First-principles data

At the DFT (r2SCAN) level, MgZn3Sb3 [R-3] shows a formation energy relative to the convex hull of 46 meV atom⁻¹, a cohesion energy of 2.09 eV/atom, a density of states at the Fermi level of 0.29 per eV per atom, an unrenormalised electronic heat capacity coefficient of 4.76 mJ/(mol K²), a density ρ of 5.70 g/cm^3 and a formation energy with SOC of -0.130 eV/atom.
According to DFT (r2SCAN), AgGe$_2$As$_3$ [Cc, monoclinic] has a formation energy relative to the convex hull of 73 meV atom⁻¹, a cohesion energy of 3.19 eV/atom, a density of states at the Fermi level of 0.05 per eV per atom, an unrenormalised electronic heat capacity coefficient of 0.72 mJ/(mol K²) and a density ρ of 5.53 g/cm^3.
According to DFT (r2SCAN), V$_3$NiRu$_4$ [I4/mmm, tetragonal] has a formation energy relative to the convex hull of 30 meV atom⁻¹, a cohesion energy of 5.74 eV/atom, a density of states at the Fermi level of 0.69 per eV per atom, an unrenormalised electronic heat capacity coefficient of 13.04 mJ/(mol K²) and a density ρ of 9.79 g/cm^3.
According to DFT (r2SCAN), MnNbPdSe4 [Cm] has a formation energy relative to the convex hull of 118 meV atom⁻¹, a cohesion energy of 4.12 eV/atom, a density of states at the Fermi level of 0.47 per eV per atom, an unrenormalised electronic heat capacity coefficient of 7.70 mJ/(mol K²) and a density ρ of 6.45 g/cm^3.
At the DFT (r2SCAN) level, Mg$_3$Rh$_4$Bi [R$\bar{3}$m, rhombohedral] shows a formation energy relative to the convex hull of 18 meV atom⁻¹, a cohesion energy of 4.12 eV/atom, a density of states at the Fermi level of 0.23 per eV per atom, an unrenormalised electronic heat capacity coefficient of 4.40 mJ/(mol K²), a density ρ of 9.18 g/cm^3 and a formation energy with SOC of -0.441 eV/atom.
At the DFT (r2SCAN) level, LiSrMgSn$_2$ [I$\bar{4}$m2, tetragonal] shows a formation energy relative to the convex hull of 0.0 meV atom⁻¹, a cohesion energy of 2.88 eV/atom, a density of states at the Fermi level of 0.24 per eV per atom, an unrenormalised electronic heat capacity coefficient of 2.80 mJ/(mol K²), a density ρ of 4.38 g/cm^3 and a formation energy with SOC of -0.561 eV/atom.
At the DFT (r2SCAN) level, Sr$_2$Pt$_4$ZnGe$_3$ [P$\bar{4}$m2, tetragonal] shows a formation energy relative to the convex hull of 7 meV atom⁻¹, a cohesion energy of 4.79 eV/atom, a density of states at the Fermi level of 0.51 per eV per atom, an unrenormalised electronic heat capacity coefficient of 12.0 mJ/(mol K²), a density ρ of 10.49 g/cm^3 and a formation energy with SOC of -0.822 eV/atom.
At the DFT (r2SCAN) level, SrMgCuGa2 [Imm2] shows a formation energy relative to the convex hull of 78 meV atom⁻¹, a cohesion energy of 2.95 eV/atom, a density of states at the Fermi level of 0.46 per eV per atom, an unrenormalised electronic heat capacity coefficient of 5.35 mJ/(mol K²) and a density ρ of 5.00 g/cm^3.
At the r2SCAN+rVV10 level, TlCr$_2$Se$_4$ [P2/m, monoclinic] shows a formation energy relative to the convex hull of 33 meV atom⁻¹, a cohesion energy of 3.64 eV/atom, a density of states at the Fermi level of 0.32 per eV per atom, an unrenormalised electronic heat capacity coefficient of 5.25 mJ/(mol K²), a density ρ of 5.98 g/cm^3 and a formation energy with SOC of -0.674 eV/atom.
According to r2SCAN+U, La$_2$CuIrO$_6$ [P2$_1$/m, monoclinic] has a formation energy relative to the convex hull of 18 meV atom⁻¹, a density of states at the Fermi level of 0.15 per eV per atom, an unrenormalised electronic heat capacity coefficient of 3.5 mJ/(mol K²), a density ρ of 8.35 g/cm^3 and a formation energy with SOC of -2.400 eV/atom.
According to DFT (r2SCAN), Cr$_2$CoIr$_9$ [P4/mmm, tetragonal] has a formation energy relative to the convex hull of 27 meV atom⁻¹, a cohesion energy of 6.46 eV/atom, a density of states at the Fermi level of 0.87 per eV per atom, an unrenormalised electronic heat capacity coefficient of 24.7 mJ/(mol K²), a density ρ of 19.1 g/cm^3 and a formation energy with SOC of -0.152 eV/atom.
According to DFT (r2SCAN), Mg2In5 [C2/c] has a formation energy relative to the convex hull of 47 meV atom⁻¹, a cohesion energy of 2.25 eV/atom, a density of states at the Fermi level of 0.45 per eV per atom, an unrenormalised electronic heat capacity coefficient of 7.42 mJ/(mol K²) and a density ρ of 6.04 g/cm^3.
According to DFT (r2SCAN), Sc$_6$CSe$_3$S$_2$ [C2/m, monoclinic] has a formation energy relative to the convex hull of 0.0 meV atom⁻¹, a cohesion energy of 5.59 eV/atom, a density of states at the Fermi level of 0.43 per eV per atom, an unrenormalised electronic heat capacity coefficient of 12.1 mJ/(mol K²) and a density ρ of 4.43 g/cm^3.
According to DFT (r2SCAN), HfNbSn [I4/mmm, tetragonal] has a formation energy relative to the convex hull of 0.0 meV atom⁻¹, a cohesion energy of 5.70 eV/atom, a density of states at the Fermi level of 0.42 per eV per atom, an unrenormalised electronic heat capacity coefficient of 2.94 mJ/(mol K²), a density ρ of 10.34 g/cm^3 and a formation energy with SOC of -0.354 eV/atom.
At the DFT (r2SCAN) level, RhPt3In [Cmcm] shows a formation energy relative to the convex hull of 59 meV atom⁻¹, a cohesion energy of 5.26 eV/atom, a density of states at the Fermi level of 0.70 per eV per atom, an unrenormalised electronic heat capacity coefficient of 8.25 mJ/(mol K²), a density ρ of 16.93 g/cm^3 and a formation energy with SOC of -0.272 eV/atom.
According to DFT (r2SCAN), Sc$_4$CoAl [F$\bar{4}$3m, cubic] has a formation energy relative to the convex hull of 13 meV atom⁻¹, a cohesion energy of 4.35 eV/atom, a density of states at the Fermi level of 0.68 per eV per atom, an unrenormalised electronic heat capacity coefficient of 9.66 mJ/(mol K²) and a density ρ of 3.69 g/cm^3.